First-principles data

| Compound | Symmetry | Case | Method | Remark | Formation energy [eV per atom] |
|---|---|---|---|---|---|
| BaSc2Sn2O | P4/mmm, no. 123 | - | r2SCAN | - | -1.55 |
| FeSi-type ZrSb | - | - | PBEsol | - | -0.80 |
| BaW2O4 | I41/amd | - | r2SCAN | - | -1.62 |
| Sc10FeRu | P-1, no. 2 | - | MACE-MPA-0 (machine-learned potential) | - | -0.12 |
| Ba2Mg6In3 | P-62m | - | r2SCAN | - | -0.25 |
| Mg8Be8PbSn15P32 | P1, no. 1 | - | r2SCANh | - | -0.31 |
| C2H12B2N2 | P21/c, no. 14 | - | r2SCAN+D4+SOC | - | -0.26 |
| Co3P | P4/nmm, no. 129 | - | r2SCAN | - | -0.32 |
| Ag9Zr3O16 | P-4, no. 81 | - | r2SCAN | - | -1.19 |
| YLi4Ag | F-43m | - | WC | - | 0.00 |
| Rb2LaBiS4 | P2/m, no. 10 | - | vdW-DF3-opt1 | - | -1.50 |
| HfV2P | Cmcm, no. 63 | - | r2SCAN+D3(BJ)-ATM | doubtful: it includes the strain energy of another functional's geometry | -0.89 |
| Ca3Au2Al3 | Pnma, no. 62 | - | r2SCAN | - | -0.57 |
| MoSi3C4 | Fmm2, no. 42 | Amm2 ordered phase | r2SCAN | - | 0.14 |
| Cs2AgBiBr6 double perovskite | - | - | revTPSS | - | -1.17 |
| CuAgP2N4 | I-4 | 1 + 1 superlattice | PET-OMat-S+D3(BJ) (machine-learned potential) | - | -0.20 |